Computed values

compound & symmetry & method & result \\
\hline
Be$_{2}$GeSe$_{4}$ & I$\bar{4}$ & r2SCAN, with polar phonons by Feynman's polaron & effective mass of the large electron polaron 0.465 m0 \\
TcN$_{4}$Cl$_{2}$ & I4/mmm & r2SCAN+rVV10 & heat of formation -0.42 eV/atom \\